Simulation summary

Compound, Symmetry, System, Theory, Remark, Result
triclinic Cs4H4Te2O10·10H2O, "P-1, no. 2", -, r²SCAN, -, energy above the ground-state hull 0.0 meV per atom; E_coh per atom 3.61 eV per atom; crystal density 3.32 g/cm³; DFT+SOC formation energy -1.206 eV per atom
tetragonal Y2TeSe, "P4mm, no. 99", -, LDA, -, formation energy per atom -1.61 eV per atom
hexagonal Zr5TiZn3, "P6_3/mcm, no. 193", -, r²SCAN, -, Zr 4d PDOS at EF (states/eV/Zr atom) 0.69; Ti 3d PDOS at EF (states/eV/Ti atom) 0.54; Zn 3d PDOS at EF (states/eV/Zn atom) 0.012
ZrSiO4 (100)/CuInO2 (01-12) heterostructure, -, -, r2SCAN+rVV10 with HSE06 band edges, -, valence band discontinuity ΔEv (positive if higher in ZrSiO4) -2.32 eV; conduction band discontinuity ΔEc (positive if higher in ZrSiO4) 2.48 eV
Sr4Sb2O9, P21/c, -, r²SCAN, -, shear modulus of elasticity 53 GPa; Young's modulus 136 GPa
monoclinic Tl2ZrS3, "P2_1/m, no. 11", at T = 300 K, r2SCAN+rVV10, -, phonon thermal conductivity along the a axis 0.62 W m⁻¹ K⁻¹; κ_lat (b axis) 1.8 W m⁻¹ K⁻¹; lattice thermal conductivity along [001] 0.55 W m⁻¹ K⁻¹
GeO, Pca21, -, r2SCAN+SOC, -, "bandgap (r2SCAN, SOC included) 2.21 eV"
"a-Si-Al-O-N (cation ratio Si:Al = 90:10, N/(N+O) = 0.2)", -, -, r2SCAN+rVV10, a learned potential made the glass; this method failed its lab check; its conductivities tend to be low, Allen–Feldman κ at 600 K 1.26 W m⁻¹ K⁻¹